DFT results

crystal, space group, theory, remark, result
cubic Rb2NaTlF6, Fm-3m, r²SCAN+rVV10, -, unit cell volume 664.8 Å³; number of atoms in the cell 40
orthorhombic TiRhPt, Imm2, DFT-PBEsol, -, cell volume 87.46 Å³; number of atoms in the cell 6; volume per atom 14.58 Å³
hexagonal WReB4, P-6m2, DFT-r2SCAN, -, unit cell volume 55.74 Å³; number of formula units Z 1
CsZnAlTe3, C2221, DFT-PBE, -, unit cell volume (24 atoms) 936.0 Å³
monoclinic HfSiGe2, Pm, DFT (LDA), doubtful, unit cell volume 80.02 Å³; number of atoms in the cell 4; volume per atom 20.01 Å³
tetragonal Be2SeTe, P-4m2, SevenNet-l3i5 (machine-learned potential), -, conventional cell volume 80.72 Å³; number of formula units Z 1; volume per atom 20.18 Å³
tetragonal Ta4CoIr5Al6, I-42m, PET-OMat-S (machine-learned potential), -, cell volume V 486.8 Å³; number of atoms in the cell 32
monoclinic Li3TmBi2Se6, C2/m, DFT-r2SCAN, -, volume of the conventional unit cell 570.0 Å³; number of formula units Z 2